We ran DFT-PBEsol on Pd2Ge (space group P63/mmc) and found that its unit cell volume (Z = 2) is 87.65 Å³.

When CsCl-type MgLi is calculated with MS2, the cell volume is 39.89 Å³ and the number of atoms in the cell is 2.

When InScGaAl2N5 (space group Cm) is calculated with PBEsol0, the unit cell volume is 240.6 Å³ and the number of atoms in the cell is 20.

When CaSn2Bi2 (space group R-3m) is calculated with r²SCAN+rVV10, the cell volume (hexagonal axes) is 479.1 Å³ and the number of formula units Z is 3.

When cubic TiS2 is calculated with GFN1-xTB (tight binding), the cell volume V is 902.0 Å³, the number of atoms in the cell is 48 and the volume per atom is 18.79 Å³.

We ran DFT (r2SCAN) on Pd9InSn2 (space group P4/mmm) and found that its unit-cell volume is 193.0 Å³, its number of atoms in the cell is 12 and its volume per atom is 16.08 Å³.

We ran DFT (r2SCAN) on TaNb3Se8 (space group P2/m) and found that its conventional cell volume is 269.6 Å³, its number of formula units Z is 1 and its volume per atom is 22.47 Å³.

We ran DFT (r2SCAN) on YFe2C2 (space group I4/mmm) and found that its unit cell volume (Z = 2) is 112.1 Å³.

We ran DFT (LDA) on Fe2CoIr6 (space group P-31m) and found that its unit cell volume (9 atoms) is 116.1 Å³.

We ran DFT (r2SCAN) on Y2Co3NiGe4 (space group P-4m2) and found that its unit cell volume (Z = 1) is 158.7 Å³.

We ran r²SCAN+rVV10 on BaP2 (space group P21/c) and found that its unit-cell volume (Z = 6) is 479.2 Å³.

When GaAl3Sb2As2 (space group Amm2) is calculated with PBE+D4, the unit cell volume is 414.6 Å³, the number of atoms in the cell is 16 and the volume per atom is 25.91 Å³.